Computed values

monoclinic SnVO2 [C2/m, monoclinic] | r2SCAN+U | density of states at the Fermi level: 0.12 per eV per atom
rhombohedral Na2Pd3In [R-3m, rhombohedral] | r2SCAN | density of states at the Fermi level: 0.34 per eV per atom
D03 Cu3Al | r2SCAN | density of states at the Fermi level: 0.26 per eV per atom
orthorhombic ZnPd2AuO6 [Cmmm, orthorhombic] | r2SCAN | density of states at the Fermi level: 0.12 per eV per atom
tetragonal Sr2LaGaO [P4/mmm, tetragonal] | r2SCAN+rVV10 | density of states at the Fermi level: 0.20 per eV per atom
tetragonal Sc2NiIr [P4/mmm, tetragonal] | r2SCAN | density of states at the Fermi level: 0.45 per eV per atom
CrFe2Ir [I4/mmm] | r2SCAN | density of states at the Fermi level: 0.78 per eV per atom
monoclinic Ca3Ni4Al7 [C2/m, monoclinic] | r2SCAN | density of states at the Fermi level: 0.41 per eV per atom
orthorhombic Gd3Ru4Si12 [Cmce, orthorhombic] | r2SCAN | density of states at the Fermi level: 0.19 per eV per atom
Sc6Mg5Ge [Cmmm] | r2SCAN | density of states at the Fermi level: 0.79 per eV per atom
tetragonal V5GaAl2 [I4/mmm, tetragonal] | r2SCAN | density of states at the Fermi level: 0.85 per eV per atom
rhombohedral V5Zn2C3 [R-3m, rhombohedral] | r2SCAN | density of states at the Fermi level: 0.48 per eV per atom
monoclinic ZrTiN [C2/m, monoclinic] | r2SCAN | density of states at the Fermi level: 0.69 per eV per atom
trigonal TiVGaC [P-3m1, trigonal] | r2SCAN | density of states at the Fermi level: 0.34 per eV per atom
triclinic Ni4Pt2Ge [P1, triclinic] | r2SCAN | density of states at the Fermi level: 0.94 per eV per atom
BaLa2Ag2Sn2 [R-3m] | r2SCAN | density of states at the Fermi level: 0.095 per eV per atom
tetragonal Y2Pt9Ge [P4/mmm, tetragonal] | r2SCAN | density of states at the Fermi level: 0.52 per eV per atom
orthorhombic Sr3Pd4Zn4 [Immm, orthorhombic] | r2SCAN | density of states at the Fermi level: 0.38 per eV per atom
cubic CeZn [Pm-3m, cubic] | r2SCAN | density of states at the Fermi level: 1.50 per eV per atom
MgInGa [P-62m] | r2SCAN | density of states at the Fermi level: 0.34 per eV per atom
orthorhombic Hf2Ni3As3 [Pnma, orthorhombic] | r2SCAN | density of states at the Fermi level: 0.47 per eV per atom
orthorhombic LaRhSi [Pnma, orthorhombic] | r2SCAN | density of states at the Fermi level: 0.22 per eV per atom
tetragonal Sr2Au3Zn4In [P-4m2, tetragonal] | r2SCAN | density of states at the Fermi level: 0.48 per eV per atom
monoclinic Hf2Te3 [C2/m, monoclinic] | r2SCAN+rVV10 | density of states at the Fermi level: 0.39 per eV per atom
NiRu2Al3 [P4/mmm] | r2SCAN | density of states at the Fermi level: 0.51 per eV per atom
In5Ga [Cmmm] | r2SCAN | density of states at the Fermi level: 0.42 per eV per atom
Sr2RuRhSi2 [P-4m2] | r2SCAN | density of states at the Fermi level: 0.41 per eV per atom
monoclinic AgPdMoO5 [C2/c, monoclinic] | r2SCAN | density of states at the Fermi level: 0.27 per eV per atom
hexagonal YbGaAl [P63/mmc, hexagonal] | r2SCAN | density of states at the Fermi level: 0.66 per eV per atom
MgAgGa6 [Cmmm] | r2SCAN | density of states at the Fermi level: 0.35 per eV per atom
monoclinic Sc6PdAl3 [P21/m, monoclinic] | r2SCAN | density of states at the Fermi level: 0.84 per eV per atom
monoclinic Mg8IrGe2 [C2/m, monoclinic] | r2SCAN | density of states at the Fermi level: 0.21 per eV per atom